| crystal | space group | method | result |
|---|---|---|---|
| BaBiO$_3$ | Pnnm | r2SCAN meta-GGA | unit cell volume (Z = 8) 694.8 Å³; volume per atom 17.37 Å³ |
| Ca2LaRuO6 | P-1 | r2SCAN meta-GGA | unit cell volume (10 atoms) 139.2 Å³; volume per atom 13.92 Å³ |
| C$_{12}$H$_{11}$I$_2$N$_2$ORh | P-1 | r2SCAN+rVV10 | unit cell volume (Z = 2) 722.7 Å³ |
| CsNbI$_6$ | R-3m | SCAN+rVV10 | unit cell volume (hexagonal axes, Z = 3) 1140 Å³ |
| Cu$_2$ZnAl | P4/mmm | r2SCAN meta-GGA | unit cell volume (4 atoms) 50.48 Å³ |
| CrPd8 | I4/mmm | DFT (PBEsol) | unit cell volume 257.5 Å³; number of atoms in the cell 18 |
| TiTlSn | P2$_1$/m | r2SCAN meta-GGA | unit cell volume 146.3 Å³; number of formula units Z 2 |
| Cs$_5$Fe$_2$P$_4$ | C2 | r2SCAN meta-GGA | unit cell volume 797.1 Å³; number of formula units Z 2 |
| Cu2In3Si2 | C2/m | PET-MAD-S 1.6 (machine-learned potential) | unit cell volume (Z = 2) 261.9 Å³; volume per atom 18.71 Å³ |
| Na$_2$Zr$_9$C$_6$O$_6$ | C2/m | r2SCAN meta-GGA | unit cell volume (46 atoms) 614.6 Å³ |
| Pd$_6$Si | P4/mmm | r2SCAN meta-GGA | unit cell volume 105.5 Å³; number of formula units Z 1 |
| Fe$_2$Rh$_3$Zn | P-3m1 | r2SCAN meta-GGA | unit cell volume (6 atoms) 79.98 Å³ |
| RbLiAg2Te2 | P-3m1 | r2SCAN meta-GGA | unit cell volume (6 atoms) 168.5 Å³ |
| LiTaF$_6$ | Fm-3m | r2SCAN meta-GGA | unit cell volume 478.8 Å³; number of formula units Z 4 |
| SrAgGe3 | I4mm | SOGGA | unit cell volume (Z = 2) 211.0 Å³; volume per atom 21.10 Å³ |
| Cd$_2$ZnSe$_3$ | P3m1 | MACE-MPA-0 (machine-learned potential) | unit cell volume (12 atoms) 335.7 Å³ |
| LuHgSn | F-43m | optB88-vdW | unit cell volume (Z = 4) 321.8 Å³ |
| ScGe$_2$SbTe$_5$ | P3m1 | rev-vdW-DF2 | unit cell volume (9 atoms) 262.2 Å³ |
| CuInS$_2$ | R3m | PET-OMAD-S (machine-learned potential) | unit cell volume (hexagonal axes, Z = 3) 248.2 Å³ |
| Co2Ge3PrTb2 | Cmcm | DFT (PBE) | unit cell volume 638.4 Å³; number of atoms in the cell 32 |
| A15 Mo$_3$Sn | Pm-3n | r2SCAN meta-GGA | unit cell volume 132.1 Å³; number of formula units Z 2 |
| chalcopyrite CdGeP2 | I-42d | r2SCAN meta-GGA | unit cell volume (Z = 4) 359.0 Å³ |
| Mn$_4$GeC$_2$As | P-6m2 | DFT (PBEsol) | unit cell volume 85.87 Å³; number of formula units Z 1; volume per atom 10.73 Å³ |
| LiMnAlAs2 | P-4m2 | r2SCAN meta-GGA | unit cell volume 101.2 Å³; number of formula units Z 1 |
| InPd$_2$Ga | Cmcm | r2SCAN+SOC | unit cell volume (16 atoms) 257.5 Å³ |
| Zn$_2$Ge$_3$O$_8$ | C2/m | DFT (PBEsol) | unit cell volume 271.7 Å³; number of formula units Z 2 |
| Sr$_2$TiZrS$_6$ | P4/mmm | DFT (PBEsol) | unit cell volume (10 atoms) 226.6 Å³; volume per atom 22.66 Å³ |
| RbCuZrS$_3$ | Cmcm | LAK | unit cell volume 557.5 Å³; number of formula units Z 4; volume per atom 23.23 Å³ |
| SrYScTe$_4$ | Pnma | r2SCAN+rVV10 | unit cell volume 906.1 Å³; number of formula units Z 4 |
| Cu$_3$TeS$_3$F | R3m | HSE06 hybrid DFT | unit cell volume (hexagonal axes, 24 atoms) 456.2 Å³; volume per atom 19.01 Å³ |
| Ti2InAl | P4/mmm | r2SCAN meta-GGA | unit cell volume (4 atoms) 69.90 Å³ |
| CaMn$_3$Al$_9$ | C2/m | r2SCAN meta-GGA | unit cell volume 416.8 Å³; number of atoms in the cell 26 |